First-principles data

With r2SCAN+rVV10 with HSE06 band edges, we obtain for R-3m CaCN2(01-12) on Pn-3m Cu2O(110) a valence band offset ΔEv (positive if lower in Cu₂O) of -1.09 eV and a conduction band offset ΔEc (positive if lower in Cu₂O) of 1.82 eV.
With r2SCAN+rVV10 with HSE06 band edges, we obtain for tetragonal SnO(001) with an orthorhombic Sb₂S₃(100) overlayer a valence band offset ΔEv (positive if lower in SnO) of -1.21 eV and a conduction band offset ΔEc (positive if lower in SnO) of 0.329 eV.
With r2SCAN+rVV10 with HSE06 band edges, we obtain for rhombohedral Al₂O₃(0001) with a hexagonal CdS(0001)A overlayer a valence band offset ΔEv (positive if lower in Al₂O₃) of 1.34 eV and a conduction band offset ΔEc (positive if lower in Al₂O₃) of -4.67 eV.
With r2SCAN+rVV10 with HSE06 band edges, we obtain for hexagonal CdSe(101̄0) with a cubic Li₂Te(110) overlayer a valence band offset ΔEv (positive if lower in CdSe) of 0.316 eV and a conduction band offset ΔEc (positive if lower in CdSe) of 1.78 eV.
With HSE06, we obtain for cubic GaAs(100) with a tetragonal Ga₂AsP(001) [zincblende (100)] overlayer, coincidence cell 2 (remark: not checked against measurements) a valence band offset ΔEv (positive if lower in GaAs) of -0.19 eV and a conduction band offset ΔEc (positive if lower in GaAs) of 0.24 eV.
With r2SCAN+rVV10 with HSE06 band edges, we obtain for tetragonal AlInAs₂(100) [zincblende (110)] with a tetragonal CuAlS₂(110) overlayer a valence band offset ΔEv (positive if lower in AlInAs₂) of -0.25 eV and a conduction band offset ΔEc (positive if lower in AlInAs₂) of 1.49 eV.
Calculations on tetragonal CuInSe₂(101) with a trigonal SrMg₂As₂(101̄1) overlayer with r2SCAN+rVV10 with HSE06 band edges yield a valence band offset ΔEv (positive if lower in CuInSe₂) of 0.564 eV and a conduction band offset ΔEc (positive if lower in CuInSe₂) of 1.68 eV.
With r2SCAN+rVV10, we obtain for P-4m2 AlGaAs2(100) [zincblende (110)] on Fd-3m Si(110), fit 2 (remark: not checked against measurements) a valence band offset ΔEv (positive if lower in Si) of -0.23 eV and a conduction band offset ΔEc (positive if lower in Si) of 0.39 eV.